With r2SCAN+rVV10, we obtain for Cs2US2F2 in C2/m a maximum spin moment within an atomic sphere of 1.63 Bohr magnetons. With DFT-PBEsol, we obtain for Cd substituting for Pt in L10 NiPt in P4/mmm (12.5% Cd) a density of states within about 0.4 eV of the Fermi energy of 1.499 states/eV per atom. With DFT-r2SCAN, we obtain for SrCaIn4O8 in R3m an electron band mass of 0.24 m₀. With HSE06 with spin–orbit coupling, we obtain for Sc2Se3 in R-3 a Seebeck coefficient along a at zero doping and T = 900 K of 344 uV/K and an undoped c-axis Seebeck coefficient at 900 K of 593 uV/K. Calculations on a (010)-oriented surface of Ba2CrO4 in P2_1/c (terminated by a half-occupied layer of Ba2O2, with Ba, pattern: 2 of 2 that end so beneath) with r2SCAN+U yield a change in distance of the outermost Ba atoms from the slab midplane on relaxation of -0.19 Å and a change in distance of the outermost O atoms from the slab midplane on relaxation of -0.12 Å. Calculations on Na4BaP2 in R-3m (on the lattice of Na4BaAs2) with DD-RSH-CAM yield a computed bandgap of 1.26 eV. With r2SCAN+rVV10, we obtain for Ca2AsI in R-3m (absolute temperature 300 K) a frequency ω at which the normalized cumulative κ_L of 100 nm grains reaches 50% of 64 cm⁻¹ and a frequency ω at which the normalized cumulative κ_L of 100 nm grains reaches 90% of 185 cm⁻¹. With vdW-DF-cx, we obtain for VNi2Al in P4/mmm (remark: without LO-TO splitting) a top zone-centre optical mode of 333 cm⁻¹.